{"formula": "CaY3Pt4", "sg": "I4/mmm", "xc": "r2SCAN meta-GGA", "avg. Bader vol. (Ca) [Å3]": 12.4, "avg. Bader vol. (Y) [Å3]": 14.4, "avg. Bader vol. (Pt) [Å3]": 28.1}
{"formula": "tetragonal BiMnIrO6", "sg": "P42nm", "xc": "r2SCAN+U", "avg. Bader vol. (Bi) [Å3]": 13.8, "avg. Bader vol. (Mn) [Å3]": 8.3, "avg. Bader vol. (Ir) [Å3]": 11.7, "avg. Bader vol. (O) [Å3]": 12.1}
{"formula": "Ca2Zn5Si", "sg": "Cmcm", "xc": "r2SCAN meta-GGA", "avg. Bader vol. (Ca) [Å3]": 13.9, "avg. Bader vol. (Zn) [Å3]": 19.0, "avg. Bader vol. (Si) [Å3]": 29.0}
{"formula": "tetragonal TmAgTe2", "sg": "P-421m", "xc": "r2SCAN+rVV10", "avg. Bader vol. (Ag) [Å3]": 22.6, "avg. Bader vol. (Tm) [Å3]": 16.2, "avg. Bader vol. (Te) [Å3]": 37.2}
{"formula": "monoclinic LuAg(CO3)2", "sg": "C2/c", "xc": "r2SCAN meta-GGA", "avg. Bader vol. (Ag) [Å3]": 20.6, "avg. Bader vol. (Lu) [Å3]": 11.5, "avg. Bader vol. (C) [Å3]": 2.9, "avg. Bader vol. (O) [Å3]": 13.5}
{"formula": "KTlGeTe2S", "sg": "C2/m", "xc": "r2SCAN+rVV10", "avg. Bader vol. (K) [Å3]": 23.1, "avg. Bader vol. (Tl) [Å3]": 32.5, "avg. Bader vol. (Ge) [Å3]": 16.7, "avg. Bader vol. (Te) [Å3]": 46.5, "avg. Bader vol. (S) [Å3]": 32.1}
{"formula": "orthorhombic ScCuGa2", "sg": "Pnma", "xc": "r2SCAN meta-GGA", "avg. Bader vol. (Sc) [Å3]": 11.6, "avg. Bader vol. (Cu) [Å3]": 15.6, "avg. Bader vol. (Ga) [Å3]": 18.2}
{"formula": "rhombohedral Sr2Fe3Sb(PO4)6", "sg": "R3", "xc": "r2SCAN+U", "avg. Bader vol. (Sr) [Å3]": 18.6, "avg. Bader vol. (Fe) [Å3]": 7.5, "avg. Bader vol. (Sb) [Å3]": 8.7, "avg. Bader vol. (P) [Å3]": 2.8, "avg. Bader vol. (O) [Å3]": 15.6}